DFT results

zincblende GaP (space group F$\bar{4}$3m, cubic) was studied in PET-MAD-S 1.6 (machine-learned potential), where its conventional cell volume (8 atoms) equals 161.7 Å³ and its volume per atom equals 20.22 Å³.